* AlB3N2P2 (space group P3m1): SevenNet-0 (machine-learned potential) cell volume V (Z = 1) 79.53 Å³
* InAlPAs (space group R3m): PBEsol volume of the unit cell (hexagonal axes) 289.2 Å³, number of formula units Z 3, volume per atom 24.10 Å³
* CIrV2 (space group R3m): r²SCAN-L volume of the unit cell (hexagonal axes) 138.6 Å³, number of atoms in the cell 12
* Ag2HgSnSSe3 (space group Cm): r2SCAN cell volume 435.5 Å³, number of formula units Z 2
* Ca3Ga4Ni4 (space group I-43m): r2SCAN unit cell volume (22 atoms) 393.1 Å³
* Au5Sc (space group P4/mmm): PBEsol volume of the unit cell (Z = 1) 105.5 Å³
* BiO2S3SbSr2 (space group Cm): MACE-MPA-0 (machine-learned potential) unit cell volume 413.3 Å³, number of formula units Z 2, volume per atom 22.96 Å³
* BeS3TeZn3 (space group Amm2): HSE06 conventional cell volume 328.0 Å³, number of atoms in the cell 16